Calculations on Ge2LaPtSi [I4mm] with r²SCAN+SOC yield a cell volume per atom of 19.6 Å3/atom.

Calculations on Ag2La4N [I4/mmm] with r2SCAN yield a density of electronic states at ε_F of 0.94 per eV per atom.

Calculations on NiPt [R-3m] (magnetic ordering: ferromagnetic) with PBEsol yield a cell volume per atom of 13.0 Å3/atom.

Calculations on the (110) face of BiLaNi [F-43m] (BiLaNi termination above BiLaNi, from the bulk band edges) with r2SCAN yield an E_vac − E_CBM of 2.97 eV.

With r²SCAN+U+rVV10, we obtain for Br4CsMnRb [P21/m] an energy above the convex hull of 28 meV/atom and a density of 3.87 g/cc.

With r²SCAN+U, we obtain for the (001) face of BaMo2O16P4 [P21/c] (O (out of MoO2) termination above a half layer of O, a half layer of O2P2, a half layer of O, MoO (out of MoO2) and OP) an outward shift δz of outer O atoms with respect to mid-slab of 0.23 Å.

Calculations on Sr2Cr2F10·H2O [Cmce] with r²SCAN+U yield a zz component of the O electric-field-gradient tensor in its principal axis system of -13.4 ×10²¹ V/m², an electric field gradient asymmetry η at the oxygen nucleus of 0.60, a size of the O NMR quadrupolar coupling C_Q of 8.29 MHz, a highest nuclear quadrupole resonance frequency of oxygen of 2.34 MHz, a zz component of the H electric-field-gradient tensor in its principal axis system of 3.22 ×10²¹ V/m² and an electric field gradient asymmetry η at the hydrogen nucleus of 0.14.

With r2SCAN, we obtain for VCoB [P-62m] a normalized volume derivative of the magnetic moment, (V/M)(dM/dV) of 0.75 and a bulk modulus of 276 GPa.

Calculations on SrFeNb2N4 [Cmcm] with r2SCAN yield a ΔE_f of -0.99 eV atom⁻¹.

With r2SCAN, we obtain for NbNi2Zn3 [P4/mmm] an elastic tensor component C11 of 201 GPa, an elastic tensor component C12 of 145 GPa, an elastic tensor component C13 of 156 GPa, an elastic tensor component C33 of 172 GPa, an elastic tensor component C44 of 126 GPa and an elastic tensor component C66 of 88.0 GPa.

Calculations on Ge2NbSb2Ti [P4mm] with r2SCAN yield an elastic tensor component C11 of 216 GPa, an elastic tensor component C12 of 76.9 GPa, an elastic tensor component C13 of 59.7 GPa, an elastic tensor component C33 of 246 GPa, an elastic tensor component C44 of 89.2 GPa and an elastic tensor component C66 of 114 GPa.

Calculations on mobile holes (h⁺) in AgF4OV [P21/c] with r²SCAN + spin-orbit coupling (remark: The holes are so heavy that they may hop rather than move in bands, which the calculation assumes) yield a Seebeck coefficient S at room temperature and doping concentration 1e+18 cm⁻³ of 744 μV K⁻¹, a Seebeck coefficient S at room temperature and doping concentration 1e+19 cm⁻³ of 546 μV K⁻¹, a Seebeck coefficient S at room temperature and doping concentration 1e+20 cm⁻³ of 347 μV K⁻¹ and a Seebeck coefficient S at room temperature and doping concentration 1e+21 cm⁻³ of 147 μV K⁻¹.

Calculations on ZnVSF5 [P-1] with r²SCAN+U yield a density of states effective mass for electrons of 8.9 m₀, a conduction band effective density of states N_c at room temperature of 6.7e+20 cm^-3, an energy separation to the next conduction band of the same spin of 0.17 eV, a hole effective mass of 15 m₀, a valence band DOS mass of 10 m₀ and a hole effective density of states (Nv) at room temperature of 8.2e+20 cm^-3.

Calculations on CaMn2P2 [P-3m1] with r2SCAN yield a bulk-to-shear modulus ratio of 1.39, a longitudinal sound velocity v_L of 5.91 km s⁻¹, a shear-wave speed c_s of 3.58 km s⁻¹, a mean sound speed of 3.96 km s⁻¹, a θ_Debye of 439 K and a theoretical minimum κ_L of 1.0 W m-1 K-1.

With PBEsol+DMFT at 600 K with a fixed double counting, paramagnetic, we obtain for FePd3Sb4Sc4 [P-43m] (double counting: fixed, bands: pbesol, kelvin: 600) a charge gap of the paramagnetic DMFT solution of 0.0 eV, a m*/m_DFT from DMFT of 3.72, a DMFT electronic specific heat coefficient per formula unit of 91.5 mJ/(mol K²), a largest long-time local moment (z component, paramagnetic DMFT) of 1.65 μ_B and a highest DMFT-calculated instantaneous local moment along the quantization axis of 2.12 μ_B.

Calculations on ZnCN2 (zinc cyanamide) [I-42d] with r2SCAN yield a ⟨q_Bader⟩(Zn) of 1.28 e, a ⟨q_Bader⟩(C) of 1.80 e and a ⟨q_Bader⟩(N) of -1.54 e.

With r²SCAN+rVV10, we obtain for K2Ge2O5 (potassium digermanate) [Cc] a separation between the self-trapped electron level and the bottom of the conduction band of 2.16 eV and a stabilization energy due to electron self-trapping of 0.03 eV.

With r2SCAN, we obtain for TaV5 [P-3m1] (remark: doubtful) a bare c-axis plasma frequency ω_p,c of 6.386 eV.

With r2SCAN, we obtain for C2GaSSc4 [P-6m2] a calculated electronic band gap of 0.00 eV.

With r²SCAN+U, we obtain for F6LiRaV [C2] a magnetic ordering (Curie) temperature of 0.31 K, a mean-field ordering temperature of 0.39 K, a T_CW of 0.39 K, a spin wave (SW) bandwidth W_SW of 0.17 meV, a stiffness constant D in the magnon dispersion E = Dq² of 0.63 meV Å² and an A_ex of 0.00 pJ/m.

Calculations on AsBr6CsLi2 [R-3] with PBEsol yield a minimum optical phonon frequency ω_min at the Γ point (imaginary modes negative) of 32.93 cm⁻¹, a mean clamped-ion dielectric constant of 3.565, a static refractive index n(0) averaged over directions of 1.888 and a n_e − n_o of -0.244.

With r2SCAN, we obtain for CoNi [C2/m] a plasma energy of 6.91 eV, a root-mean-square Fermi velocity of 5.03 ×10⁵ m/s, a resistivity–mean free path product (ρλ) of 6.83 ×10⁻¹⁶ Ω m², a smallest principal plasma frequency of 6.61 eV, a maximum plasma frequency of 7.45 eV and a resistivity scaling figure of merit ρλ for the best axis of 5.71 ×10⁻¹⁶ Ω m².

Calculations on AlAu2YZn [I-4m2] with r2SCAN yield a density of electronic states at ε_F of 0.47 per eV per atom.

Calculations on Bi2NiRuZr2 [I-42d] with r2SCAN yield a specific heat c_v at 298 K of 0.188 kJ/(kg K).

Calculations on Co4Ti3 [I4/mmm] with r2SCAN yield a magnetization M of 0.73 μB per atom.

Calculations on As2SSe2 [C2/m] with r²SCAN+rVV10 yield an elastic tensor component C44 of 2.8 GPa, an elastic tensor component C55 of 10.3 GPa, an elastic tensor component C66 of 10.5 GPa, an elastic tensor component C15 of -1.5 GPa, an elastic tensor component C25 of -2.9 GPa and an elastic tensor component C35 of -1.2 GPa.

With HSE06, we obtain for Mg3Mn2O18Pt4Sr3 [C2/m] a calculated electronic band gap of 2.78 eV.

Calculations on electrons in Pb2ZrTiO6 [R3m] with HSE06 + spin-orbit coupling yield a largest ratio of power factor to scattering time at room temperature of 13 ×10¹⁰ W/(m K² s), a largest ratio of power factor to scattering time at 600 K of 38 ×10¹⁰ W/(m K² s) and a largest ratio of power factor to scattering time at 900 K of 60 ×10¹⁰ W/(m K² s).

With r²SCAN + spin-orbit coupling, we obtain for mobile holes (h⁺) in LiN3 (lithium azide) [C2/m] a Seebeck coefficient S at room temperature and doping concentration 1e+18 cm⁻³ of 643 μV K⁻¹, a Seebeck coefficient S at room temperature and doping concentration 1e+19 cm⁻³ of 445 μV K⁻¹, a Seebeck coefficient S at room temperature and doping concentration 1e+20 cm⁻³ of 250 μV K⁻¹ and a Seebeck coefficient S at room temperature and doping concentration 1e+21 cm⁻³ of 91 μV K⁻¹.

With r2SCAN, we obtain for HfNbSi [Pnma] a reflectance at a wavelength of 450 nm of 49 %, a reflectance at a wavelength of 550 nm of 52 %, a reflectance at a wavelength of 633 nm of 53 % and a reflectance at a wavelength of 650 nm of 53 %.

With r2SCAN, we obtain for YAu2Zn9 [I41/amd] a plasma energy of 4.16 eV, a root-mean-square Fermi velocity of 7.05 ×10⁵ m/s, a resistivity–mean free path product (ρλ) of 21.5 ×10⁻¹⁶ Ω m², a smallest principal plasma frequency of 3.67 eV, a maximum plasma frequency of 4.39 eV and a resistivity scaling figure of merit ρλ for the best axis of 19.9 ×10⁻¹⁶ Ω m².

With r2SCAN, we obtain for the crystalline Ta3Ni–amorphous HfO2 interface, with 4.5 interfacial O atoms per nm² (remark: a learned potential made the glass; this method failed its lab check) an effective work function of 3.961 eV.